crystal	symmetry	theory	CV at 50 K [J/(mol K)]	CV at 100 K [J/(mol K)]	CV at 200 K [J/(mol K)]	CV at 298 K [J/(mol K)]	CV at 600 K [J/(mol K)]	CV at 1000 K [J/(mol K)]
cubic Nd3Au3Sb4	I-43d	r2SCAN+rVV10	127	205	237	244	248	249
orthorhombic AgMg2F5	Cmcm	r2SCAN	32.8	78.4	141.6	168.0	190.4	196.0